Calculated properties

r2SCAN gives Sc4SbPSe2 [P2/m, no. 10] a unit cell volume (8 atoms) of 170.4 Å³.

PET-OMat-S (machine-learned potential) predicts that RuCoNi2 [F-43m, no. 216] has a unit cell volume (Z = 4) of 189.8 Å³.